First-principles data

We ran r²SCAN on W3Gd2Ba6O18 in R-3m, rhombohedral and found that its electron mass (in the ab plane) is 1.2 m_e.